First-principles data

| compound | space group | case | theory | semilocal ionisation potential IP = E_vac − EV [eV] | surface EA (semi-local DFT) [eV] |
|---|---|---|---|---|---|
| ZnBeBa4P4 | I222 | (1 0 0) face | r2SCAN+rVV10 | 2.57 | 1.78 |
| chromatite (CrCaO4) | - | (1 0 0) face | r2SCAN+rVV10 | 7.88 | 5.31 |
| Cu2Pb3Si2S8 | C2 | (0 0 1) face, against: CdTe | r2SCAN+rVV10 | 4.57 | 3.21 |
| NaCsO | P4/nmm | (0 0 1) face | r2SCAN+rVV10 | 1.63 | -1.38 |